Computed values

When Rb<sub>2</sub>Tl<sub>2</sub>PdO<sub>6</sub> in C2/m, monoclinic is calculated with r²SCAN, the electron density of states mass is 0.54 m_e, the effective density of conduction states at 300 K is 1e+19 per cm³, the distance to the next conduction band is 0.67 eV, the hole mass is 2.4 m_e, the hole density of states mass is 3.7 m_e and the effective density of valence states at 300 K is 1.8e+20 per cm³.
We ran r²SCAN on LiAl3B8 in P6/mmm and found that its shear modulus is 100 GPa and its Young's modulus is 248 GPa.
When CdO in Fm-3m is calculated with HSE, the theoretical least direct gap is 2.27 eV, the density is 8.18 g/cm³ and the energy above competing phases is -302 meV/atom. Experimentally, it has a smallest direct gap of 2.2 eV and a density of 8.15 g/cm³ (293 K, crystalline).
When ScB<sub>12</sub>(111) (Fm-3m) covered by Au(111) (Fm-3m) is calculated with r²SCAN+rVV10, the work of separation is 2.82 J/m², the shortest distance across is 2.17 Å and the contact potential is 0.0450 eV.
When K4CdCl6 in R-3c is calculated with r²SCAN+rVV10, the hole mass (in the ab plane) is 4.8 m_e and the hole mass (along c) is 6.2 m_e.
When Li<sub>4</sub>BaAg<sub>2</sub> in P4<sub>2</sub>/mnm, tetragonal is calculated with r²SCAN, the daylight through a 10 nm film is 59 %, the width of hyperbolic range is 0.00 eV and the mean interband ε2 from 800 to 2500 nm is 35.
When ScZr2Ir2 in Cmcm is calculated with r²SCAN, the elastic constant (C44) is 71.1 GPa, the elastic constant (C55) is 60.5 GPa and the elastic constant (C66) is 74.6 GPa.
We ran r²SCAN on YMg<sub>2</sub>Rh<sub>3</sub> in P-3m1, trigonal and found that its mean Bader basin volume (Y) is 13.3 Å³, its mean Bader basin volume (Mg) is 5.5 Å³ and its mean Bader basin volume (Rh) is 24.9 Å³.